Calculated properties

* Al4 Cd1 S1 Sb4 in R3m, rhombohedral: r²SCAN and r²SCAN+rVV10 largest Pockels coefficient 2.63 pm/V, largest n3r 73.5 pm/V, largest n3r over the permittivity along the field 6.49 pm/V
* Pb4Cd3SnSe8 in Pm, neutral Pb vacancy (site 3 of 4), 32-atom cell, from the pure elements: SevenNet-l3i5 (machine-learned potential) defect formation energy 1.33 eV
* Mg2 Ni1 Zn2 in C2/c, monoclinic: r²SCAN bulk modulus 73 GPa
* low quartz (SiO2), nearest-neighbor V_Si–As_Si pair: HSE (remark: As_Si–v_Si(-1) has rearranged away from the named sites; the host may rearrange around As_Si–v_Si(-1)) net spin moment (charge -1) 0 μB
* Al1 Nb2 Ta1 in Cmmm, orthorhombic: r²SCAN net moment 0.00 μB/atom
* melt-quenched amorphous Ta2O5, C_Ta: HSE (remark: this method failed its lab check; a learned potential made the glass; the carrier often lies away from the defect) standard deviation over sites of the transition level above valence band (0/-1) 0.36 eV, standard deviation over sites of the transition level above valence band (-1/-2) 0.07 eV, standard deviation over sites of the transition level above valence band (-2/-3) 0.79 eV
* Cr3 Na3 Se8 Ta1 in R-3m, rhombohedral: r²SCAN site moments (Cr) 3.06 μB, site moments (Ta) 0.48 μB
* In1 Nb3 O9 in P21, monoclinic, free carriers (electrons): HSE06 with spin–orbit coupling highest power factor over relaxation time (300 K) 4.7 ×10¹⁰ W/(m K² s), highest power factor over relaxation time (600 K) 12 ×10¹⁰ W/(m K² s), highest power factor over relaxation time (900 K) 18 ×10¹⁰ W/(m K² s)
* O1 Rh1 Sb1 Y1 in P4/nmm, tetragonal: r²SCAN reflectance (450 nm) 40 %, reflectance (550 nm) 43 %, reflectance (633 nm) 41 %, reflectance (650 nm) 39 %
* HfPt gate on a-HfSiO4: r²SCAN (remark: a learned potential made the glass) work function of the parted electrode 3.56 eV, unrelaxed work of separation 2.42 J/m²
* Al1 Na3 O12 Ru2 Si2 in I41/acd, tetragonal: r²SCAN shear modulus 74 GPa, Young's modulus 186 GPa
* Ba1 Ir4 S8 in C2/m, monoclinic: r²SCAN with spin–orbit coupling (remark: The undoped crystal's own electrons and holes change the coefficient by 10 μV/K or more up to 10¹⁹ per cm³ at 900 K, and the second set's often at heavier doping and lower temperature too. Those values hang on the gap, and on giving electrons and holes the same relaxation time. r2SCAN usually makes a gap too narrow. HSE06 gives these bands a gap of 1.61 eV) undoped conductivity over relaxation time (600 K) 0.00028 ×10¹⁸ per Ω m s, undoped conductivity over relaxation time (900 K) 0.013 ×10¹⁸ per Ω m s
* Ba4 Pt1 in Pm-3m, cubic: HSE lowest optical phonon at the zone centre (negative if imaginary) 43.41 cm⁻¹
* As4 Cd2 Si1 Sn1 in I-4, tetragonal, In_Cd, 2a site at (0, 0, 0): r²SCAN+rVV10 with HSE06 band edges transition level above valence band (+1/0) 0.91 eV, transition level below conduction band (+1/0) 0.00 eV
* Al1 C1 Sc2 Zr1 in P4/mmm, tetragonal: r²SCAN resistivity times mean free path, ρλ (along c) 16.33 10⁻¹⁶ Ω m²
* Be1 Ca2 O7 Si2 in P-421m, tetragonal: r²SCAN refractive indices for light polarised (across c) 1.684, refractive indices for light polarised (along c) 1.698; vs observed: refractive index 1.664 (gugiaite, at 589 nm, in the basal plane), refractive index 1.672 (gugiaite, at 589 nm, along c)
* Fe1 O5 Sc1 Sr2 in Cmc21, orthorhombic: r²SCAN+U electrons per atom (filled shells, Fe 3d) 5.7, band centre from the valence band top (filled shells, Fe 3d) -5.05 eV, electrons per atom (filled shells, Sc 3d) 1.2, band centre from the valence band top (filled shells, Sc 3d) -2.02 eV, electrons per atom (filled shells, O 2p) 5.2, band centre from the valence band top (filled shells, O 2p) -1.74 eV
* In5 Sn6 in C2/m, monoclinic: r²SCAN interband ε2 (3 eV) 9.9, interband ε2 (5 eV) 2.2
* Ga17 In2 in R-3m, rhombohedral: r²SCAN nearest neighbours (Ga–Ga) 2.55 Å, nearest neighbours (In–Ga) 3.10 Å
* Ni1 P1 Zr4 in P4/mcc, tetragonal, V_Zr[0], under zirconium-rich conditions: r²SCAN unrelaxed formation energy 3.51 eV, change of net moment 0.0 μB
* Ag2 O2 Pb1 in C2/c, monoclinic: r²SCAN shifted to the HSE06 gap calculated onset above band gap 0.70 eV, onset of direct absorption at 10 per μm 3.34 eV, direct absorption at 589 nm 0.00 per μm, efficiency of an ideal solar cell 0.5 μm thick by direct absorption 4.4 %
* F6 Rh1 Sn1 in P-1, triclinic: r²SCAN shifted to the HSE06 gap onset of direct absorption at 1 per μm 3.07 eV, calculated onset above band gap 0.17 eV, direct absorption at 589 nm 0.00 per μm, efficiency of an ideal solar cell 0.5 μm thick by direct absorption 3.5 %
* NiCu7 in P2/m: r²SCAN lattice constant a 4.343 Å, lattice constant b 2.529 Å, lattice constant c 8.351 Å
* melt-quenched amorphous Si–Zr–La–O–N (23.7 at.% Si, 6.8 at.% Zr, 5.4 at.% La, 53.8 at.% O and 10.2 at.% N): r²SCAN+rVV10 (remark: a learned potential made the glass) harmonic heat capacity (100 K) 0.203 J/(g K), harmonic heat capacity (150 K) 0.311 J/(g K), harmonic heat capacity (200 K) 0.400 J/(g K), harmonic heat capacity (250 K) 0.473 J/(g K), harmonic heat capacity (300 K) 0.532 J/(g K), harmonic heat capacity (400 K) 0.619 J/(g K)
* Au1 Ge2 Pt1 Sc2 in P3m1, trigonal: PBEsol with spin–orbit coupling phonon energy below which half of the resistivity at 77 K lies 9.5 meV
* Ca2 S5 Zn1 Zr1 in Cmc21, orthorhombic: HSE electronic permittivity 5.94, refractive index 2.44, birefringence 0.183, reflectance below the gap 0.175, electronic polarisability 28.7 Å³ per formula unit
* La3AlO6 in Cmc21, interstitial H, in the growth that favours it most: r²SCAN with HSE06 band edges formation energy with Fermi level at valence band top (charge +1) -2.09 eV, formation energy with Fermi level at valence band top (charge -1) 5.11 eV
* Y2C3 in I-43d: r²SCAN interband ε2 (3 eV) 3.4, interband ε2 (5 eV) 7.1
* Ca1 Ga2 in Imma, orthorhombic: r²SCAN nearest neighbours (Ga–Ga) 2.61 Å, nearest neighbours (Ca–Ga) 3.07 Å
* Ba(PF6)F in P-1, Na on Ba's site, in the growth that favours it most: r²SCAN with HSE06 band edges (remark: further charges may be stable) formation energy with Fermi level at valence band top (charge -1) 3.12 eV
* Lu1 O3 V1 in Pnma, orthorhombic: r²SCAN+U rms displacement along one axis at 0 K (Lu) 0.030 Å, rms displacement along one axis at 0 K (V) 0.036 Å, rms displacement along one axis at 0 K (O) 0.053 Å
* VRu3 in Pmm2: r²SCAN reflectance (450 nm) 71 %, reflectance (550 nm) 69 %, reflectance (633 nm) 67 %, reflectance (650 nm) 67 %